Computed values

Compound  Space group  Functional  Result
PtPd  P6$_{3}$/mmc  PET-MAD-S 1.6 (machine-learned potential)  unit cell volume 60.77 Å³; number of atoms in the cell 4
Hg(OH)F  P2$_{1}$2$_{1}$2$_{1}$  r²SCAN  unit cell volume (Z = 4) 204.3 Å³
CrTa2S6  C2/m  r2SCAN+rVV10  unit cell volume (Z = 2) 354.1 Å³; volume per atom 19.67 Å³
TaNb$_{2}$VN$_{4}$  Pmm2  LAK  unit cell volume 84.68 Å³; number of formula units Z 1
CsCl-type IrGa  -  SevenNet-0 (machine-learned potential)  unit cell volume 28.79 Å³; number of formula units Z 1; volume per atom 14.40 Å³
wurtzite SiGe  -  PBEsol  unit cell volume 84.82 Å³; number of formula units Z 2
K2Se2O7  C2/c  HSE06  unit cell volume (Z = 4) 758.1 Å³
Pt$_{12}$Al$_{3}$Ga  P-42m  PBEsol  unit cell volume (16 atoms) 233.5 Å³
Sr3CaTa2O9  P21/c  r²SCAN  unit cell volume (60 atoms) 823.8 Å³
Ga5Si  P-62m  HSE06  unit cell volume (Z = 1) 106.8 Å³
Zr$_{3}$C$_{2}$  P-3m1  r²SCAN  unit cell volume (5 atoms) 78.69 Å³; volume per atom 15.74 Å³
GaYN$_{2}$  P-4m2  PET-OMAD-S (machine-learned potential)  unit cell volume 57.72 Å³; number of atoms in the cell 4
MgRuO$_{3}$  P6$_{3}$22  HSE06  unit cell volume 108.5 Å³; number of atoms in the cell 10
BiTeCl  P6$_{3}$mc  r²SCAN  unit cell volume (Z = 2) 208.4 Å³
Y$_{3}$Sb$_{2}$S  P-3m1  r²SCAN  unit cell volume (Z = 1) 161.1 Å³; volume per atom 26.85 Å³
PbZrO$_{3}$  Cmcm  PBEsol  unit cell volume (Z = 8) 555.0 Å³